* C$_{2}$H$_{5}$BrN$_{6}$PbS (P2$_{1}$/c, no. 14): r²SCAN shifted to the HSE06 gap + spin-orbit coupling onset of direct absorption at 1 per μm 3.74 eV, calculated onset above band gap 0.02 eV, onset of direct absorption at 10 per μm 3.85 eV, direct absorption at 589 nm 0.00 per μm, efficiency of an ideal solar cell 0.5 μm thick by direct absorption 0.4 %
* BaBr$_{6}$NaTb (P$\bar{3}$1c, no. 163): r²SCAN+rVV10 shifted to the HSE06 gap (remark: 4f levels left out) onset of direct absorption at 1 per μm 5.74 eV, calculated onset above band gap 0.10 eV, onset of direct absorption at 10 per μm 5.83 eV, direct absorption at 589 nm 0.00 per μm, efficiency of an ideal solar cell 0.5 μm thick by direct absorption 0.0 %
* Br$_{2}$Cl$_{4}$Cs$_{2}$Th (C2/m, no. 12): r²SCAN+rVV10 shifted to the HSE06 gap onset of direct absorption at 1 per μm 5.98 eV, calculated onset above band gap 0.17 eV, onset of direct absorption at 10 per μm 6.03 eV, direct absorption at 589 nm 0.00 per μm, efficiency of an ideal solar cell 0.5 μm thick by direct absorption 0.0 %
* Na2IrH7 (C2/c): r²SCAN+rVV10 shifted to the HSE06 gap onset of direct absorption at 1 per μm 5.21 eV, calculated onset above band gap 0.52 eV, onset of direct absorption at 10 per μm 5.89 eV, direct absorption at 589 nm 0.00 per μm, efficiency of an ideal solar cell 0.5 μm thick by direct absorption 0.0 %
* K4MgU3N8 (R-3m): r²SCAN shifted to the HSE06 gap onset of direct absorption at 1 per μm 2.94 eV, calculated onset above band gap 0.35 eV, onset of direct absorption at 10 per μm 3.29 eV, direct absorption at 589 nm 0.00 per μm, efficiency of an ideal solar cell 0.5 μm thick by direct absorption 4.3 %
* Ba$_{2}$O$_{6}$SrU (P2$_{1}$/c, no. 14): r²SCAN shifted to the HSE06 gap onset of direct absorption at 1 per μm 4.77 eV, calculated onset above band gap 0.61 eV, onset of direct absorption at 10 per μm 5.19 eV, direct absorption at 589 nm 0.00 per μm, efficiency of an ideal solar cell 0.5 μm thick by direct absorption 0.0 %
* C15H11N5O (P-1): r²SCAN+rVV10 shifted to the HSE06 gap onset of direct absorption at 1 per μm 2.91 eV, calculated onset above band gap 0.07 eV, onset of direct absorption at 10 per μm 3.08 eV, direct absorption at 589 nm 0.00 per μm, efficiency of an ideal solar cell 0.5 μm thick by direct absorption 5.5 %
* C$_{22}$H$_{16}$F$_{6}$N$_{4}$O$_{8}$S$_{2}$U (P$\bar{1}$, no. 2): r²SCAN+rVV10 shifted to the HSE06 gap onset of direct absorption at 1 per μm 3.31 eV, calculated onset above band gap 0.09 eV, onset of direct absorption at 10 per μm 4.48 eV, direct absorption at 589 nm 0.00 per μm, efficiency of an ideal solar cell 0.5 μm thick by direct absorption 1.4 %
* K(UO$_{2}$)$_{2}$(C$_{2}$O$_{4}$)$_{2}$(OH)·2H$_{2}$O (P2$_{1}$/m, no. 11): r²SCAN+U shifted to the HSE06 gap onset of direct absorption at 1 per μm 4.38 eV, calculated onset above band gap 0.05 eV, onset of direct absorption at 10 per μm 4.69 eV, direct absorption at 589 nm 0.00 per μm, efficiency of an ideal solar cell 0.5 μm thick by direct absorption 0.0 %
* RbCeZnS3 (Cmcm): r²SCAN+rVV10 shifted to the HSE06 gap onset of direct absorption at 1 per μm 3.34 eV, calculated onset above band gap 0.04 eV, onset of direct absorption at 10 per μm 5.54 eV, direct absorption at 589 nm 0.00 per μm, efficiency of an ideal solar cell 0.5 μm thick by direct absorption 1.4 %
* BeHI (Cmc21): r²SCAN+rVV10 shifted to the HSE06 gap onset of direct absorption at 1 per μm 5.22 eV, calculated onset above band gap 0.39 eV, onset of direct absorption at 10 per μm 5.71 eV, direct absorption at 589 nm 0.00 per μm, efficiency of an ideal solar cell 0.5 μm thick by direct absorption 0.0 %
* Ca11Al14O32 (C2): r²SCAN shifted to the HSE06 gap onset of direct absorption at 1 per μm 5.58 eV, calculated onset above band gap 0.68 eV, onset of direct absorption at 10 per μm 6.37 eV, direct absorption at 589 nm 0.00 per μm, efficiency of an ideal solar cell 0.5 μm thick by direct absorption 0.0 %
* BrCl$_{2}$Cs$_{3}$ (P$\bar{3}$m1, no. 164): r²SCAN+rVV10 shifted to the HSE06 gap onset of direct absorption at 1 per μm 5.84 eV, calculated onset above band gap 0.05 eV, onset of direct absorption at 10 per μm 6.37 eV, direct absorption at 589 nm 0.00 per μm, efficiency of an ideal solar cell 0.5 μm thick by direct absorption 0.0 %
* Br$_{2}$ClLu (C2/m, no. 12): r²SCAN+rVV10 shifted to the HSE06 gap onset of direct absorption at 1 per μm 5.59 eV, calculated onset above band gap 0.37 eV, onset of direct absorption at 10 per μm 5.84 eV, direct absorption at 589 nm 0.00 per μm, efficiency of an ideal solar cell 0.5 μm thick by direct absorption 0.0 %
* F$_{8}$HfHgLi$_{2}$ (I$\bar{4}$, no. 82): r²SCAN shifted to the HSE06 gap onset of direct absorption at 1 per μm 6.38 eV, calculated onset above band gap 0.31 eV, onset of direct absorption at 10 per μm 6.98 eV, direct absorption at 589 nm 0.00 per μm, efficiency of an ideal solar cell 0.5 μm thick by direct absorption 0.0 %
* K2Pd(NO3)4 (P21/c): r²SCAN shifted to the HSE06 gap onset of direct absorption at 1 per μm 4.80 eV, calculated onset above band gap 0.69 eV, onset of direct absorption at 10 per μm 4.93 eV, direct absorption at 589 nm 0.00 per μm, efficiency of an ideal solar cell 0.5 μm thick by direct absorption 0.0 %
* RbPbScCl6 (P-31c): r²SCAN+rVV10 shifted to the HSE06 gap onset of direct absorption at 1 per μm 5.04 eV, calculated onset above band gap 0.01 eV, onset of direct absorption at 10 per μm 5.04 eV, direct absorption at 589 nm 0.00 per μm, efficiency of an ideal solar cell 0.5 μm thick by direct absorption 0.0 %
* C$_{9}$H$_{20}$Cl$_{2}$O$_{4}$Ti (P$\bar{1}$, no. 2): r²SCAN+rVV10 shifted to the HSE06 gap onset of direct absorption at 1 per μm 4.19 eV, calculated onset above band gap 0.01 eV, onset of direct absorption at 10 per μm 4.72 eV, direct absorption at 589 nm 0.00 per μm, efficiency of an ideal solar cell 0.5 μm thick by direct absorption 0.0 %
* BaO$_{2}$Rb$_{2}$ (P2$_{1}$/c, no. 14): r²SCAN+rVV10 shifted to the HSE06 gap onset of direct absorption at 1 per μm 3.50 eV, calculated onset above band gap 0.57 eV, onset of direct absorption at 10 per μm 4.23 eV, direct absorption at 589 nm 0.00 per μm, efficiency of an ideal solar cell 0.5 μm thick by direct absorption 1.7 %
* LiErO2 (P21/c): r²SCAN shifted to the HSE06 gap (remark: 4f levels left out) onset of direct absorption at 1 per μm 5.97 eV, calculated onset above band gap 0.17 eV, onset of direct absorption at 10 per μm 6.84 eV, direct absorption at 589 nm 0.00 per μm, efficiency of an ideal solar cell 0.5 μm thick by direct absorption 0.0 %
* ClO$_{4}$Sb$_{3}$ (P2/c, no. 13): r²SCAN shifted to the HSE06 gap onset of direct absorption at 1 per μm 4.18 eV, calculated onset above band gap 0.26 eV, onset of direct absorption at 10 per μm 4.36 eV, direct absorption at 589 nm 0.00 per μm, efficiency of an ideal solar cell 0.5 μm thick by direct absorption 0.0 %
* C$_{33}$H$_{34}$BLiN$_{2}$O$_{6}$ (P1, no. 1): r²SCAN+rVV10 shifted to the HSE06 gap onset of direct absorption at 1 per μm 4.58 eV, calculated onset above band gap 0.00 eV, onset of direct absorption at 10 per μm 5.09 eV, direct absorption at 589 nm 0.00 per μm, efficiency of an ideal solar cell 0.5 μm thick by direct absorption 0.0 %
* HfP2S7 (Fddd): r²SCAN+rVV10 shifted to the HSE06 gap onset of direct absorption at 1 per μm 2.84 eV, calculated onset above band gap 0.16 eV, onset of direct absorption at 10 per μm 3.74 eV, direct absorption at 589 nm 0.00 per μm, efficiency of an ideal solar cell 0.5 μm thick by direct absorption 6.4 %
* K2HgGeO4 (I-4): r²SCAN shifted to the HSE06 gap onset of direct absorption at 1 per μm 3.06 eV, calculated onset above band gap 0.12 eV, onset of direct absorption at 10 per μm 3.96 eV, direct absorption at 589 nm 0.00 per μm, efficiency of an ideal solar cell 0.5 μm thick by direct absorption 3.6 %